When In6TeO12 (space group R-3) is calculated with HSE, the volume is 12 Å³ per atom.

When NdCuOSe (space group P4/nmm, #129) is calculated with r²SCAN (remark: 4f levels left out), the energy above hull is 0.0 meV/atom and the density is 7.17 g/cm³.

We ran r²SCAN with HSE06 band edges on Al vacancy in ScAl3N4 (space group Cm) (site 2a at 0.24 0 0.9) and found that its transition level above valence band (+3/+2) is 1.24 eV, its transition level below conduction band (+3/+2) is 3.79 eV, its transition level above valence band (0/-1) is 1.83 eV, its transition level below conduction band (0/-1) is 3.20 eV, its transition level above valence band (-1/-2) is 2.28 eV and its transition level below conduction band (-1/-2) is 2.75 eV.

We ran r²SCAN+rVV10 on Fd-3m MgAl2O4(100) on I-4 ZnAl2Se4(100) and found that its shortest distance across is 1.77 Å.

We ran HSE on Al on Zr's site next to Cl on O's site in monoclinic ZrO2 (space group P21/c) (remark: the host may rearrange around Al_Zr–Cl_O(+4)) and found that its net spin moment (charge +4) is 0 μB.

We ran r²SCAN on Cu2InGaS4 (space group I-42m, #121) (T = 600 K) and found that its cubic forces at classical thermal displacements percent of harmonic is 30, its four phonon percent of heat carrying phonons scattering is 27 and its tunnelling percent of conductivity is 5.

We ran r²SCAN on AuZr4S8 (space group F-43m) and found that its permittivity at 633 nm (ε1) is 13 and its permittivity at 633 nm (ε2) is 3.3.

When AlSbO4 (space group Cmmm) is calculated with r²SCAN, the mean phonon frequency (Al) is 395 cm-1, the mean phonon frequency (Sb) is 253 cm-1 and the mean phonon frequency (O) is 514 cm-1.